| formula | symmetry | method | remark | result |
|---|---|---|---|---|
| Ta2NbWB4 | #38 | r2SCAN meta-GGA | - | elastic constant (C11) 588 GPa; elastic constant (C12) 193 GPa; elastic constant (C13) 157 GPa; elastic constant (C22) 534 GPa; elastic constant (C23) 180 GPa; elastic constant (C33) 589 GPa |
| K2TiOSe2 | #12 | r2SCAN+rVV10 | elastically unstable | elastic constant (C44) -2.4 GPa; elastic constant (C55) 14.6 GPa; elastic constant (C66) 4.9 GPa; elastic constant (C15) 3.5 GPa; elastic constant (C25) 0.1 GPa; elastic constant (C35) -4.6 GPa |
| Rb2Na4P6O18·6H2O | #2 | r2SCAN meta-GGA | - | elastic constant (C11) 43.7 GPa; elastic constant (C12) 19.6 GPa; elastic constant (C13) 18.4 GPa; elastic constant (C22) 33.6 GPa; elastic constant (C23) 18.9 GPa; elastic constant (C33) 56.7 GPa |
| La3AsN | #12 | r2SCAN+rVV10 | - | elastic constant (C44) 29.8 GPa; elastic constant (C55) 28.8 GPa; elastic constant (C66) 19.0 GPa; elastic constant (C15) 5.1 GPa; elastic constant (C25) 4.4 GPa; elastic constant (C35) -6.1 GPa |
| La4SnPSe2 | #10 | r2SCAN+rVV10 | - | elastic constant (C44) 54.6 GPa; elastic constant (C55) 53.7 GPa; elastic constant (C66) 39.8 GPa; elastic constant (C15) -21.6 GPa; elastic constant (C25) 19.5 GPa; elastic constant (C35) -0.3 GPa |
| Sc3Ni3Zn | #63 | r2SCAN meta-GGA | - | elastic constant (C11) 168 GPa; elastic constant (C12) 86.1 GPa; elastic constant (C13) 94.7 GPa; elastic constant (C22) 153 GPa; elastic constant (C23) 93.3 GPa; elastic constant (C33) 139 GPa |
| V11CrB8 | #10 | r2SCAN meta-GGA | - | elastic constant (C44) 235 GPa; elastic constant (C55) 208 GPa; elastic constant (C66) 235 GPa; elastic constant (C15) 1.8 GPa; elastic constant (C25) 0.0 GPa; elastic constant (C35) -1.8 GPa |
| Ag8Au3 | #12 | r2SCAN meta-GGA | - | elastic constant (C11) 155 GPa; elastic constant (C12) 104 GPa; elastic constant (C13) 87.9 GPa; elastic constant (C22) 140 GPa; elastic constant (C23) 103 GPa; elastic constant (C33) 157 GPa |